Computed values

Crystal & Symmetry & Case & Theory & Remark & Result \\
\hline
tetragonal Ga$_4$MnZnSe$_8$ & P$\bar{4}$ & - & r2SCAN+rVV10 & - & vibrational entropy (50 K) 66 J/(mol K); vibrational entropy (100 K) 183 J/(mol K); vibrational entropy (200 K) 371 J/(mol K); vibrational entropy (298 K) 498 J/(mol K); vibrational entropy (600 K) 735 J/(mol K); vibrational entropy (1000 K) 911 J/(mol K) \\
hexagonal V$_2$TiB$_6$ & P6/mmm & - & r²SCAN & - & energy above hull 6 meV/atom; cohesive energy 6.57 eV/atom; states at Fermi level 0.32 per eV per atom; unenhanced Sommerfeld coefficient 6.75 mJ/(mol K²); density 4.95 g/cm³ \\
orthorhombic Ga$_{14}$InMg & Amm2 & - & r²SCAN & - & energy above hull 126 meV/atom; cohesive energy 2.64 eV/atom; states at Fermi level 0.39 per eV per atom; unenhanced Sommerfeld coefficient 14.9 mJ/(mol K²); density 6.14 g/cm³ \\
orthorhombic GaRu$_5$Sc$_6$ & Immm & - & r²SCAN & - & energy above hull 0.0 meV/atom; cohesive energy 5.52 eV/atom; states at Fermi level 0.36 per eV per atom; unenhanced Sommerfeld coefficient 10.2 mJ/(mol K²); density 7.04 g/cm³ \\
Sr3EuCl8 & I4/mmm & - & r2SCAN+rVV10 & - & isochoric heat capacity (50 K) 109 J/(mol K); isochoric heat capacity (100 K) 215 J/(mol K); isochoric heat capacity (200 K) 274 J/(mol K); isochoric heat capacity (298 K) 287 J/(mol K); isochoric heat capacity (600 K) 296 J/(mol K); isochoric heat capacity (1000 K) 299 J/(mol K) \\
orthorhombic Ga$_4$AuPdY$_2$ & Amm2 & - & r²SCAN & - & energy above hull 7 meV/atom; cohesive energy 4.19 eV/atom; states at Fermi level 0.24 per eV per atom; unenhanced Sommerfeld coefficient 4.64 mJ/(mol K²); density 8.47 g/cm³; formation energy with spin-orbit coupling -0.812 eV/atom \\
trigonal Sn$_2$VHfS$_8$ & P3m1 & -0.5% (0001) biaxial strain & PBEsol+DMFT & - & electronic heat capacity coefficient γ 50.54 mJ/(mol K²) \\
Ni3In with Zn on 7 of 18 Ni sites and Sb on 3 of 6 In sites & - & - & r²SCAN & it fails the test of stability & volume change on forming from the elements -14.5 %; heat of formation -0.105 eV/atom; energy above competing phases 0.15 eV/atom \\
Li2YTl & Fm-3m & - & r²SCAN & - & energy above hull 0.0 meV/atom; cohesive energy 2.66 eV/atom; states at Fermi level 0.20 per eV per atom; unenhanced Sommerfeld coefficient 1.84 mJ/(mol K²); density 6.44 g/cm³; formation energy with spin-orbit coupling -0.345 eV/atom \\
tetragonal Pd$_5$YGe & P4/mmm & - & r²SCAN & - & energy above hull 0.0 meV/atom; cohesive energy 4.83 eV/atom; states at Fermi level 0.14 per eV per atom; unenhanced Sommerfeld coefficient 2.31 mJ/(mol K²); density 9.81 g/cm³ \\
orthorhombic PtIrNiHf & Pmmm & - & r²SCAN & - & energy above hull 5 meV/atom; cohesive energy 6.80 eV/atom; states at Fermi level 0.38 per eV per atom; unenhanced Sommerfeld coefficient 3.56 mJ/(mol K²); density 17.51 g/cm³; formation energy with spin-orbit coupling -0.841 eV/atom \\
LiTl3F6 & Fm-3m & - & r²SCAN & - & isochoric heat capacity (50 K) 100 J/(mol K); isochoric heat capacity (100 K) 159 J/(mol K); isochoric heat capacity (200 K) 211 J/(mol K); isochoric heat capacity (298 K) 229 J/(mol K); isochoric heat capacity (600 K) 244 J/(mol K); isochoric heat capacity (1000 K) 247 J/(mol K) \\